Ge2S6Si (#72), p-type transport; HSE06 + spin-orbit coupling; thermoelectric power (TEP) at 300 K with doping of 1e+18 per cubic centimetre: 576 uV/K; thermoelectric power (TEP) at 300 K with doping of 1e+19 per cubic centimetre: 379 uV/K; thermoelectric power (TEP) at 300 K with doping of 1e+20 per cubic centimetre: 191 uV/K; thermoelectric power (TEP) at 300 K with doping of 1e+21 per cubic centimetre: 60 uV/K
AlInLa2O6 (#14); HSE06; ε∞: 4.16; refractive index: 2.04; linear birefringence: 0.032; below-gap reflectance: 0.117; electronic contribution to the polarizability: 15.3 Å³ per formula unit
(110) GeHf surface (#225), outermost layer GeHf, subsurface GeHf; r2SCAN; outward displacement of the outermost Hf atoms relative to the slab centre: -0.26 Å; outward displacement of the outermost Ge atoms relative to the slab centre: 0.24 Å
CrMg2O6W (#1); HSE06; computed direct band gap: 1.37 eV
Y3Au4Si4 (Immm); r2SCAN; average Bader charge of Y: 1.72 e; average Bader charge of Au: -1.00 e; average Bader charge of Si: -0.29 e
(01-1) La7O30Ta3W4 surface (#2); r2SCAN; surface energy σ: 0.6 J/m2
LaO24Y15 (#5); r2SCAN; stiffness matrix element C46: -0.6 GPa
Ti-terminated PbTiO3 (100) (tetragonal perovskite structure)/CuAu (101) interface; r²SCAN+rVV10 with HSE06 band edges; Schottky barrier Φn: 0.83 eV
Cu2AlBSe4 (I-4), holes; r²SCAN + spin-orbit coupling; (S²σ/τ)_max at T = 300 K subject to abs(S) ≥ 100 μV/K: 14 ×10¹⁰ W/(m K² s)
GaInS2Se2Zn (#1), conduction-band electrons; r²SCAN + spin-orbit coupling; thermoelectric power (TEP) at 300 K with doping of 1e+18 per cubic centimetre: -290 uV/K; thermoelectric power (TEP) at 300 K with doping of 1e+19 per cubic centimetre: -119 uV/K; thermoelectric power (TEP) at 300 K with doping of 1e+20 per cubic centimetre: -32 uV/K
Ag3Al2Y (#65); r2SCAN; EFG Vzz (Y): 4.75 ×10²¹ V/m²; ηQ(Y): 0.24; EFG Vzz (Al): -0.45 ×10²¹ V/m²; ηQ(Al): 0.81; magnitude of e²qQ/h at the Al site: 1.61 MHz; position of the highest-frequency peak in the aluminum NQR spectrum: 0.438 MHz
Ga2Rh5Y3 (#127); r2SCAN; volume-specific absorption cross-section σ_abs/V of a small sphere in H₂O (400–700 nm): 22 μm²/μm³; volume-specific absorption cross-section σ_abs/V of a small sphere in H₂O (700–1350 nm): 5.2 μm²/μm³
antimony sulfide (Sb2S3) (#12); r²SCAN+rVV10; stiffness matrix element C44: 14.5 GPa; stiffness matrix element C55: 5.1 GPa; stiffness matrix element C66: 16.4 GPa; stiffness matrix element C15: -1.5 GPa; stiffness matrix element C25: 5.9 GPa; stiffness matrix element C35: 4.4 GPa
GaSiCN (P3m1), temperature: 300; Boltzmann equation in r²SCAN; average lattice thermal conductivity at 300 K (r2SCAN): 199.5 W m-1 K-1; worst-direction phonon thermal conductivity kph at 300 K (Boltzmann transport, r2SCAN): 172.82 W m-1 K-1; r2SCAN Boltzmann-transport lattice thermal conductivity anisotropy (highest/lowest direction) at 300 K: 1.23; mean relative phonon linewidth at 300 K (BTE, r2SCAN): 0.30 %; Wigner coherence term as a fraction of the total lattice thermal conductivity at 300 K (r2SCAN, Boltzmann transport): 0.00 %
Co4GaMg3 (#123); rMS-RPBEl (remark: doubtful: it relaxed to a cell whose proportions differ from the given one's by over 8%); computed band-gap energy: 0.0 eV
(0001) Cr3GaMn2Se8 surface (#166); r2SCAN (remark: may be polar); surface energy σ: 0.6 J/m2